We ran PBEsol on LiB [No. 194] and found that its cell volume V (Z = 2) is 42.54 Å³.